Calculated properties

Formula  Space group  Functional  Net magnetic moment [μB per atom]
cubic NaPaO3  Im-3  r²SCAN  0.0
tetragonal Li11Ir7Pt4Ga22  I4/mmm  r²SCAN  0.0